Computed values

TaNbCrFe in F-43m, no. 216
functional: r²SCAN
absolute value of the spin moment μS at the Cr site (SOC included): 0.25 μ_B
absolute value of the spin moment μS at the Fe site (SOC included): 1.12 μ_B

Co2NiPtN in P4/mmm
functional: r²SCAN
absolute value of the spin moment μS at the Co site (SOC included): 1.76 μ_B
absolute value of the spin moment μS at the Ni site (SOC included): 0.51 μ_B
absolute value of the spin moment μS at the Pt site (SOC included): 0.30 μ_B
total spin moment M_spin with spin–orbit coupling (SOC): 4.49 μB per formula unit

Hf2NiAl3 in P6_3/mmc, no. 194
functional: r²SCAN
absolute value of the spin moment μS at the Hf site (SOC included): 0.33 μ_B
absolute value of the spin moment μS at the Ni site (SOC included): 0.18 μ_B
total spin moment M_spin with spin–orbit coupling (SOC): 1.33 μB per formula unit

BiAmV2O8 in I-4m2, no. 119
functional: r²SCAN
absolute value of the spin moment μS at the Am site (SOC included): 5.23 μ_B

Rb3Pu(PO4)2 in C2/m, no. 12
functional: r²SCAN
absolute value of the spin moment μS at the Pu site (SOC included): 4.28 μ_B
total spin moment M_spin with spin–orbit coupling (SOC): 4.86 μB per formula unit

CGT (CrGeTe3) in Cmc2_1, no. 36
functional: r²SCAN+rVV10
absolute value of the spin moment μS at the Cr site (SOC included): 3.10 μ_B
absolute value of the spin moment μS at the Te site (SOC included): 0.10 μ_B

Sr2MnNpSe5 in Cmc2_1, no. 36
functional: r²SCAN+rVV10
absolute value of the spin moment μS at the Mn site (SOC included): 4.15 μ_B
absolute value of the spin moment μS at the Np site (SOC included): 2.99 μ_B
total spin moment M_spin with spin–orbit coupling (SOC): 7.87 μB per formula unit

Na3La2PuS6 in C2/m, no. 12
functional: r²SCAN+rVV10
absolute value of the spin moment μS at the Pu site (SOC included): 4.55 μ_B
total spin moment M_spin with spin–orbit coupling (SOC): 4.86 μB per formula unit

Ti3WMn2 in P4/mmm, no. 123
functional: r²SCAN
absolute value of the spin moment μS at the Mn site (SOC included): 3.16 μ_B

RbHg2NpBr8 in P-1
functional: r²SCAN+rVV10
absolute value of the spin moment μS at the Np site (SOC included): 3.62 μ_B
total spin moment M_spin with spin–orbit coupling (SOC): 3.88 μB per formula unit

Sr2CaBiO6 in R-3, no. 148
functional: r²SCAN
absolute value of the spin moment μS at the O site (SOC included): 0.16 μ_B
total spin moment M_spin with spin–orbit coupling (SOC): 1.00 μB per formula unit

Cu2ZnTeO6 in C2/c
functional: r²SCAN
absolute value of the spin moment μS at the Cu site (SOC included): 0.63 μ_B